DFT results

Zn₂MnTe₃ (space group Cc) by r2SCAN+rVV10 and PBEsol+U -> static dielectric constant ε_0 11
Mn2(PO4)(P2O7) (space group P-1) by r2SCAN+U and HSE06 -> static dielectric constant ε_0 8
Ba₃CoSb₂O₉ (space group P3̄m1) by r2SCAN+U and PBEsol+U -> static dielectric constant ε_0 19
corundum (alumina) by r2SCAN+D4 -> static dielectric constant ε_0 10; vs expt.: static permittivity 9.4 (96% alumina ceramic)
BaTiV₂O₈ (space group C2/m) by r2SCAN -> static dielectric constant ε_0 20
Na₆Al₂As₃P (space group Cm) by PBEsol (remark: doubtful) -> static dielectric constant ε_0 17
RbIO4 (space group I41/a) by r2SCAN -> static dielectric constant ε_0 5
perovskite CrPuO₃ by r2SCAN+U and HSE06 -> static dielectric constant ε_0 21